Calculated properties

Formula; Symmetry; Method; Result
Cr2LuO8Y; F222, #22; r2SCAN+U; "occupation n_3d per Cr atom 3.9; chromium 3d band centre (filled states only, valence band top at zero) -4.97 eV; occupation n_2p per O atom 4.8; oxygen 2p band centre (filled states only, valence band top at zero) -4.11 eV"
In3Ir2NiY3; P-62m, #189; DFT-r2SCAN; "occupation n_5s per In atom 1.1; occupied In 5s band center relative to the Fermi level -6.02 eV; occupation n_5p per In atom 2.2; occupied In 5p band center relative to the Fermi level -2.81 eV"
Pd8Sb2Sc; Immm, #71; DFT-r2SCAN; "occupation n_5p per Sb atom 3.3; occupied Sb 5p band center relative to the Fermi level -4.53 eV"
Ni3Pt2Ga8; Cmmm; DFT-r2SCAN; "occupation n_4p per Ga atom 2.1; occupied Ga 4p band center relative to the Fermi level -4.30 eV"
CScTeY; P-6m2, #187; DFT-r2SCAN; "occupation n_4d per Y atom 2.0; occupation n_3d per Sc atom 1.7; occupation n_2p per C atom 3.5; occupied C 2p band center relative to the Fermi level -1.82 eV; occupation n_5s per Te atom 1.7; occupied Te 5s band center relative to the Fermi level -11.62 eV"
Pd8SbP2; C2/m; DFT-r2SCAN; "occupation n_3p per P atom 3.4; occupied P 3p band center relative to the Fermi level -5.41 eV"
AgSnY; P6_3mc, #186; DFT-r2SCAN; "occupation n_5p per Sn atom 3.3; occupied Sn 5p band center relative to the Fermi level -2.64 eV"
AuF5Pd; C2/c, #15; DFT-r2SCAN; "occupation n_4d per Pd atom 7.9; palladium 4d band centre (filled states only, valence band top at zero) -3.27 eV; occupation n_5d per Au atom 9.2; gold 5d band centre (filled states only, valence band top at zero) -2.34 eV; occupation n_2p per F atom 5.6; fluorine 2p band centre (filled states only, valence band top at zero) -4.35 eV"
AgBr4LiSn; Imma, #74; r2SCAN+rVV10; "occupation n_4d per Ag atom 9.9; silver 4d band centre (filled states only, valence band top at zero) -2.12 eV; occupation n_5s per Sn atom 2.0; tin 5s band centre (filled states only, valence band top at zero) -4.96 eV; occupation n_5p per Sn atom 1.4; occupation n_4p per Br atom 5.5"
La2NiAs; Cmcm; r2SCAN+rVV10; "occupation n_5d per La atom 2.1; occupied La 5d band center relative to the Fermi level -2.14 eV; occupation n_4f per La atom 0.2; occupied La 4f band center relative to the Fermi level -1.84 eV; occupation n_3d per Ni atom 8.9; occupied Ni 3d band center relative to the Fermi level -1.74 eV"
N2SiTi4Zn; P-6m2, #187; DFT-r2SCAN; "occupation n_2p per N atom 4.1; occupied N 2p band center relative to the Fermi level -5.68 eV"
TlCuCoCl5; P1; r2SCAN+U+rVV10; "occupation n_6s per Tl atom 2.0; thallium 6s band centre (filled states only, valence band top at zero) -2.83 eV; occupation n_6p per Tl atom 0.8; occupation n_3d per Cu atom 9.4; copper 3d band centre (filled states only, valence band top at zero) -2.23 eV; occupation n_3d per Co atom 7.2"
CsGa7; R-3m; DFT-r2SCAN; "occupation n_5p per Cs atom 5.9; occupied Cs 5p band center relative to the Fermi level -10.16 eV; occupation n_4s per Ga atom 1.1; occupied Ga 4s band center relative to the Fermi level -6.67 eV; occupation n_4p per Ga atom 2.0; occupied Ga 4p band center relative to the Fermi level -3.88 eV"
C2FeTb; Amm2, #38; DFT-r2SCAN; "occupation n_5d per Tb atom 2.0; occupied Tb 5d band center relative to the Fermi level -3.56 eV; occupation n_3d per Fe atom 6.6; occupied Fe 3d band center relative to the Fermi level -2.59 eV; occupation n_2p per C atom 3.3; occupied C 2p band center relative to the Fermi level -5.01 eV"
LaFeHf2N4; Cmcm; DFT-r2SCAN; "occupation n_5d per Hf atom 2.1; occupied Hf 5d band center relative to the Fermi level -4.39 eV; occupation n_2p per N atom 4.1; occupied N 2p band center relative to the Fermi level -4.45 eV"
Ca2ThPuN4; P2/m; DFT-r2SCAN; "occupation n_5f per Pu atom 4.9; plutonium 5f band centre (filled states only, valence band top at zero) -1.18 eV; occupation n_2p per N atom 4.2; nitrogen 2p band centre (filled states only, valence band top at zero) -2.01 eV"